Task: estimate the r2SCAN+rVV10 result for rhombohedral LiAgTa₂O₆ in R3.
Answer: volume of the conventional unit cell (hexagonal axes) 342.0 Å³ and number of atoms in the cell 30

Task: estimate the DFT (r2SCAN) result for α-LiGaO2 in R-3m.
Answer: volume of the conventional unit cell (hexagonal axes) 105.9 Å³, number of atoms in the cell 12 and volume per atom 8.821 Å³